Calculated properties

Formula & Space group & System & lab value & Theory & Remark & Result \\
\hline
TiAu4 & I4/m & -1.5% uniaxial strain along [100] & - & EAM (force field) & - & lowest optical phonon frequency at Γ (imaginary shown as negative) 71.89 cm-1 \\
mercuric chloride (HgCl$_{2}$) & Pnma, #62 & - & refractive index = 1.859 (at 589 nm, 298 K), refractive index = 1.859 (orthorhombic, at 589 nm) & r²SCAN+rVV10 shifted to the HSE06 gap & - & real part of the refractive index for E ∥ a at 589 nm 2.13; refractive index at 589 nm for light polarized along b 1.84; refractive index at 589 nm for light polarized along c 2.02 \\
YbCuW$_{2}$O$_{8}$ & P2/c, #13 & (0 1 1) slab, terminated by O (out of CuO), with half a layer of O, Cu (out of CuO) and W beneath & - & r²SCAN & - & isotropic surface stress f (tensile positive) 0.5 N/m \\
Zr$_{5}$VRu$_{4}$ & P4/mmm, #123 & - & - & r²SCAN & - & ρλ product along the least favorable axis 34.8 ×10⁻¹⁶ Ω m² \\
Bi2Po2Se & R-3m & - & - & r²SCAN+rVV10 & - & average Bader charge of Bi 0.75 e; average Bader charge of Po -0.32 e; average Bader charge of Se -0.86 e \\
SrYF$_{5}$ & C2/c, #15 & Mg$_\text{Y}$ & - & r²SCAN with HSE06 band edges & further charges may be stable & ZPL energy for electron capture by the 0 charge state 7.72 eV; lattice relaxation energy for electron capture by the 0 charge state 2.68 eV; mean energy of the phonons coupled to electron capture by a center of charge 0 52 meV; lower-bound Huang-Rhys factor for capture of an electron by the defect with charge 0 51.8; classical electron capture barrier ΔE$_{b}$ (initial charge 0) 2.37 eV; emission peak energy for radiative electron capture in charge state 0 5.04 eV \\
CuZn$_{2}$F$_{6}$ & P2$_{1}$/c, #14 & T = 300 K & - & r²SCAN & - & intragranular κ$_{lat}$ along the a axis (grain size 100 nm) 3.2 W/m·K; phonon thermal conductivity in the b direction inside one 100 nm grain 1.6 W/m·K; grain-interior phonon thermal conductivity parallel to c at 100 nm grain size 2.8 W/m·K \\
MnNi6Zn & P-6m2 & - & - & r²SCAN & - & magnetic polarization J 0.93 T; spin polarization at E$_{F}$ -42 % \\
Sr$_{3}$In$_{2}$Ge & Cmcm, #63 & - & - & r²SCAN & - & ε$_{2}$^inter(3 eV) 10; ε$_{2}$^inter(5 eV) 4.4 \\
ν-europium borate & - & - & - & r²SCAN & - & C$_{11}$ 229 GPa; C$_{12}$ 79.0 GPa; C$_{13}$ 71.6 GPa; C$_{22}$ 216 GPa; C$_{23}$ 51.3 GPa; C$_{33}$ 227 GPa \\
MgCrVO$_{4}$ & Imma, #74 & - & - & r²SCAN & - & Θ$_{CW}$ -147 K; energy span of the magnon dispersion 144 meV \\
Cs$_{3}$RbOCl$_{2}$ & Immm, #71 & - & - & r²SCAN+rVV10 & - & magnitude of C$_{Q}$(O) 1.11 MHz; highest pure quadrupole resonance frequency of oxygen 0.333 MHz; main component V$_{zz}$ of the EFG tensor at Cl -1.46 ×10²¹ V/m²; (V$_{xx}$ − V$_{yy}$)/V$_{zz}$ at the Cl site 0.90; magnitude of C$_{Q}$(Cl) 2.88 MHz; highest pure quadrupole resonance frequency of chlorine 1.62 MHz \\